First-principles data

[r2SCAN meta-GGA] NbCo intermetallic (space group Pnma): conventional cell volume (Z = 4) = 113.2 Å³
[vdW-DF-cx] CdGeMg2O4 (space group Pmm2) (remark: doubtful: it relaxed to a cell whose proportions differ from the given one's by over 8%): conventional cell volume = 102.1 Å³, number of atoms in the cell = 8
[DFT (PBEsol)] tantalum vanadium sulfide (TaVS5) (space group Cmmm): unit cell volume = 869.7 Å³, number of atoms in the cell = 28
[DFT (PBEsol)] indium aluminum arsenide (In5Al2As7) (space group R3m): unit-cell volume (hexagonal axes) = 1116 Å³, number of atoms in the cell = 42
[DFT (PBEsol)] Cu3SbSe3 (space group Pnma): unit cell volume (Z = 4) = 560.0 Å³
[revPBE+D3] C15 HfZn2: cell volume V = 376.3 Å³, number of formula units Z = 8, volume per atom = 15.68 Å³
[PET-OMat-S (machine-learned potential)] NiCo5 intermetallic (space group P2/m): cell volume V (6 atoms) = 65.03 Å³, volume per atom = 10.84 Å³
[r²SCAN+rVV10] TlGeCl3 (space group Pna21): conventional cell volume (20 atoms) = 571.0 Å³
[r²SCAN+rVV10] BeSnP2 (space group I-42d): conventional cell volume = 315.4 Å³, number of formula units Z = 4
[DFT (PBE)] wurtzite CdTe (space group P63mc): volume of the conventional unit cell (Z = 2) = 145.1 Å³
[HSE06 hybrid DFT] barium scandium copper silicide (BaScCu2Si2) (space group P-3m1): unit cell volume = 121.5 Å³, number of formula units Z = 1
[r2SCAN meta-GGA] tantalum titanium silicide (TaTi3Si4) (space group Pmmm): cell volume (Z = 1) = 118.3 Å³, volume per atom = 14.79 Å³
[r2SCAN meta-GGA] MgPd6BBi (space group P4/nmm): unit cell volume (Z = 2) = 279.0 Å³
[DFT (PBE)] ordered In0.5Ga0.5P0.5Sb0.5 (space group R3m): volume of the unit cell (hexagonal axes) = 340.9 Å³, number of atoms in the cell = 12
[PET-OMat-S (machine-learned potential)] Pb3S2Te (space group I4/mmm): cell volume = 361.0 Å³, number of formula units Z = 2
[PET-OMat-S (machine-learned potential)] ordered PbS0.5Se0.5 (space group C2/m): unit cell volume (8 atoms) = 228.1 Å³
[CHGNet 0.3.0 (machine-learned potential)] orthorhombic TiNiSi: conventional cell volume = 159.1 Å³, number of atoms in the cell = 12, volume per atom = 13.26 Å³
[SG4] lithium strontium phosphide (LiSrP) (space group P-6m2): volume of the conventional unit cell = 65.49 Å³, number of formula units Z = 1
[r2SCAN meta-GGA] GeAs (space group C2/m): volume of the unit cell = 1088 Å³, number of formula units Z = 20
[r2SCAN meta-GGA] niobium vanadium sulfide (NbVS5) (space group Pnma): unit-cell volume (28 atoms) = 857.5 Å³
[DFT-LDA] Ca3InPd4 intermetallic (space group Im-3m): conventional cell volume (Z = 2) = 298.2 Å³, volume per atom = 18.64 Å³
[PET-OMat-S (machine-learned potential)] Zr2TiNi intermetallic (space group P4/mmm): conventional cell volume = 72.69 Å³, number of atoms in the cell = 4, volume per atom = 18.17 Å³
[r2SCAN meta-GGA] CsCdInTe3 (space group Cmcm): unit cell volume = 902.2 Å³, number of atoms in the cell = 24
[r²SCAN+rVV10] ordered ZnSnSb0.5As1.5 (space group C2): cell volume V = 422.4 Å³, number of atoms in the cell = 16